{"compound": "Ca2CoPO6", "space_group": "Fm-3m", "method": "MS-B86bl", "unit cell volume [Å³]": 408.2, "number of atoms in the cell": 40}
{"compound": "NbIrCo", "space_group": "P63/mmc", "method": "DFT (PBEsol)", "unit cell volume (Z = 2) [Å³]": 81.64}
{"compound": "TiPdZn6", "space_group": "P4/mmm", "method": "r2SCAN meta-GGA", "unit cell volume (Z = 1) [Å³]": 113.4, "volume per atom [Å³]": 14.18}
{"compound": "Mg2AsI", "space_group": "R-3m", "method": "r2SCAN meta-GGA", "unit cell volume (hexagonal axes) [Å³]": 300.6, "number of formula units Z": 3}
{"compound": "Cs2HfBr5I", "space_group": "I4mm", "method": "r2SCAN meta-GGA", "unit cell volume [Å³]": 691.0, "number of atoms in the cell": 18}
{"compound": "CaF2-type FeSi2", "method": "MS-B86bl", "unit cell volume (Z = 4) [Å³]": 153.7, "volume per atom [Å³]": 12.81}
{"compound": "Rb2MnS2", "space_group": "Ibam", "method": "r2SCAN+rVV10", "unit cell volume [Å³]": 574.0, "number of atoms in the cell": 20, "volume per atom [Å³]": 28.70}
{"compound": "Cu4TiTe2S2", "space_group": "Fmm2", "method": "HSE06 hybrid DFT", "unit cell volume (Z = 4) [Å³]": 756.4}
{"compound": "Pb2CaI6", "space_group": "P3m1", "method": "PET-OMat-S+D3(BJ) (machine-learned potential)", "unit cell volume (9 atoms) [Å³]": 369.3, "volume per atom [Å³]": 41.03}
{"compound": "pyrite-type MgO2", "method": "MACE-MPA-0 (machine-learned potential)", "unit cell volume (12 atoms) [Å³]": 118.5}
{"compound": "Li3PSe4", "space_group": "Pmn21", "method": "DFT (PBE)", "unit cell volume [Å³]": 378.2, "number of atoms in the cell": 16}
{"compound": "CaRhP", "space_group": "P-6m2", "method": "PET-OMat-S (machine-learned potential)", "unit cell volume (3 atoms) [Å³]": 59.28, "volume per atom [Å³]": 19.76}
{"compound": "CrRu2MgZn", "space_group": "Pmmn", "method": "DFT (PBEsol)", "unit cell volume (20 atoms) [Å³]": 276.5, "volume per atom [Å³]": 13.83}
{"compound": "Mg2CoH4", "space_group": "Cmcm", "method": "r2SCAN meta-GGA", "unit cell volume [Å³]": 257.0, "number of atoms in the cell": 28}
{"compound": "HfPtPdCu", "space_group": "I-4m2", "method": "DFT (PBEsol)", "unit cell volume [Å³]": 120.8, "number of formula units Z": 2}
{"compound": "Y3HfPt4PbBi3", "space_group": "P-4m2", "method": "r2SCAN meta-GGA", "unit cell volume (12 atoms) [Å³]": 292.4, "volume per atom [Å³]": 24.37}
{"compound": "Cd12Zn3NiTe16", "space_group": "Fmm2", "method": "r2SCAN+rVV10", "unit cell volume [Å³]": 4179, "number of atoms in the cell": 128}
{"compound": "Ni3Rh5", "space_group": "P-6m2", "method": "r2SCAN meta-GGA", "unit cell volume [Å³]": 103.0, "number of atoms in the cell": 8}
{"compound": "Ti3GeO8", "space_group": "P2", "method": "LAK", "unit cell volume (Z = 1) [Å³]": 122.7}
{"compound": "Ba2Pt4Cu5Au", "space_group": "Cmmm", "method": "PET-OMAD-S (machine-learned potential)", "unit cell volume [Å³]": 429.8, "number of atoms in the cell": 24, "volume per atom [Å³]": 17.91}
{"compound": "In6AlN7", "space_group": "C2/m", "method": "r2SCAN+rVV10", "unit cell volume [Å³]": 334.7, "number of formula units Z": 2}
{"compound": "Si5Se6", "space_group": "C2/m", "method": "DFT (PBEsol)", "unit cell volume [Å³]": 437.7, "number of atoms in the cell": 22}
{"compound": "CuAuSn", "space_group": "I4/mmm", "method": "DFT (PBEsol)", "unit cell volume (Z = 4) [Å³]": 212.9, "volume per atom [Å³]": 17.74}
{"compound": "tetragonal YNbO4", "method": "DFT (PBEsol)", "unit cell volume (Z = 4) [Å³]": 290.7}